Simulation summary

With r²SCAN+rVV10, we obtain for CuInSe2 (P3m1) (at 300 K) a frequency below which heat is carried in 100 nm grains (50%) of 41 cm-1 and a frequency below which heat is carried in 100 nm grains (90%) of 72 cm-1. With r²SCAN+rVV10, we obtain for Sn$_2$Bi$_2$Te$_5$ (P$\bar{3}$m1, no. 164) (at 300 K) a frequency below which heat is carried in 100 nm grains (50%) of 40 cm-1 and a frequency below which heat is carried in 100 nm grains (90%) of 66 cm-1.